| Formula | Symmetry | Functional | Result |
|---|---|---|---|
| ordered Zr₀.₂₅Ti₀.₇₅Si | Cm, monoclinic | DFT (PBEsol) | unit cell volume 244.4 Å³; number of atoms in the cell 16 |
| zinc blende beryllium selenide | - | DFT (PBEsol) | unit cell volume 135.4 Å³; number of formula units Z 4; volume per atom 16.92 Å³ |
| rock salt lead telluride | Fm3̄m, cubic | r2SCAN meta-GGA | unit cell volume (Z = 4) 278.9 Å³ |
| Pb₃C₂Ge | C222₁, orthorhombic | MACE-MPA-0 (machine-learned potential) | unit cell volume 545.4 Å³; number of atoms in the cell 24 |
| LiCaSb | Pnma | r2SCAN+rVV10 | unit cell volume 290.9 Å³; number of formula units Z 4 |
| Ni₂VO₄ | P2/m, monoclinic | r2SCAN+rVV10 | unit cell volume 67.34 Å³; number of formula units Z 1; volume per atom 9.620 Å³ |
| CdAlSbTe | Pmn2₁, orthorhombic | r2SCAN+rVV10 | unit cell volume 252.5 Å³; number of formula units Z 2; volume per atom 31.56 Å³ |
| Ni₃PtAl₄ | Pmmm, orthorhombic | HSE06 hybrid DFT | unit cell volume (8 atoms) 99.94 Å³ |
| B1 zinc selenide | - | rSCAN | unit cell volume 149.8 Å³; number of atoms in the cell 8; volume per atom 18.73 Å³ |
| Cs₂NiIrO₆ | P3̄m1, trigonal | r2SCAN meta-GGA | unit cell volume 176.0 Å³; number of formula units Z 1; volume per atom 17.60 Å³ |
| Mg₅Zn₆ | Cmmm, orthorhombic | r2SCAN meta-GGA | unit cell volume (22 atoms) 383.0 Å³ |
| TaVC₂ | P4/mmm, tetragonal | r2SCAN meta-GGA | unit cell volume 41.08 Å³; number of atoms in the cell 4; volume per atom 10.27 Å³ |